1. ScRu6P4 [P-6m2]: PBEsol basal-plane ρe-ph at 300 K 87.01 μΩ cm, ρph(300 K) along c 23.57 μΩ cm, λep 0.507, 300 K electron mean free path 4.850 nm
2. Y2LiSi2 [P4/mbm], on the lattice of Y2IrSi2: r²SCAN basal-plane ρe-ph at 300 K 26.46 μΩ cm, ρph(300 K) along c 48.42 μΩ cm, λep 0.330, 300 K electron mean free path 6.435 nm
3. Sc3Ru2Si [P4/mmm], on the lattice of Sc3Ru2Ga: r²SCAN basal-plane ρe-ph at 300 K 7.615 μΩ cm, ρph(300 K) along c 21.42 μΩ cm, λep 0.222, 300 K electron mean free path 16.25 nm
4. D019 WIr3 [P6_3/mmc]: PBEsol basal-plane ρe-ph at 300 K 17.65 μΩ cm, ρph(300 K) along c 14.18 μΩ cm, λep 0.364, 300 K electron mean free path 7.260 nm